Simulation summary

Formula, Symmetry, Method, Volume magnetization μ0M [T], Degree of spin polarisation at the Fermi energy [%]
monoclinic Ni5Cu6, C2/m, r²SCAN, 0.18, -58
Co3Pd5, P4/mmm, r²SCAN, 0.84, -64
monoclinic Mo6FeNi3N2, P2_1, r²SCAN, 0.21, -8
orthorhombic Ta4Mn3Fe, Pmmm, r²SCAN, 0.080, 56